DFT results

| crystal | symmetry | method | current weighted mean free path at 300 K [nm] | currents spin polarisation towards the majority [%] |
|---|---|---|---|---|
| antiperovskite RhFe3N | Pm-3m, No. 221 | GGA-PBEsol | 2.9 | 39 |
| tetragonal PdCo2 | I4/mmm, No. 139 | GGA-PBEsol | 53 | 87 |
| hexagonal NiCrAs | P-62m, No. 189 | GGA-PBEsol | 4.8 | -35 |